Y3Mg3IrCuZn (P-6, No. 174) by r²SCAN => per-atom electron population of the occupied Zn(3d) states 10, occupied Zn 3d band center relative to the Fermi level -7.20 eV
Tl2PdF4 (I4/mmm) by r²SCAN => splitting between the top valence band and the next same-spin band 0.22 eV
Pd7P2Te (I4/mmm, No. 139) by r²SCAN => shear modulus μ 28.1 GPa, E 79.4 GPa, Poisson's ratio 0.41, density ρ 9.74 g/cm^3, modulus of hydrostatic compression 152 GPa, universal anisotropy 1.4
Ba3SnO (Imma, No. 74), hole transport by r2SCAN with spin–orbit coupling (remark: The undoped crystal's own electrons and holes change the coefficient by 10 μV/K or more up to 10¹⁹ per cm³ at 300 K, up to 10²⁰ at 600 K and up to 10²⁰ at 900 K, and the second set's often at heavier doping and lower temperature too. Those values hang on the gap, and on giving electrons and holes the same relaxation time. r2SCAN can close a real gap) => absolute Seebeck coefficient S(T = 600 K) at doping level N = 1e+18 cm⁻³ 29 μV/K, absolute Seebeck coefficient S(T = 600 K) at doping level N = 1e+19 cm⁻³ 51 μV/K, absolute Seebeck coefficient S(T = 600 K) at doping level N = 1e+20 cm⁻³ 99 μV/K, absolute Seebeck coefficient S(T = 600 K) at doping level N = 1e+21 cm⁻³ 69 μV/K
BaCaSnO4 (Cmc21, No. 36) by r²SCAN (remark: doubtful) => mh* (harmonic average over directions) 1.843 mₑ
RbTiSe3 (P-1, No. 2) by r2SCAN with spin–orbit coupling => SOC-induced valence-band spin splitting 0.00 meV, VB spin-splitting coefficient α 0.00 eV Å, spin-splitting energy ΔE (CB) 0.00 meV, conduction-band spin-splitting coefficient α 0.00 eV Å
Ti3Mn2Ga3 (P-62m, No. 189) by r²SCAN => net magnetic moment μ 0.45 μ_B/atom
RbFeRu2O8 (C2/m, No. 12) by r2SCAN with spin–orbit coupling => Fe orbital magnetic moment (spin quantization axis along b) 0.032 μ_B, Ru orbital magnetic moment (spin quantization axis along b) -0.047 μ_B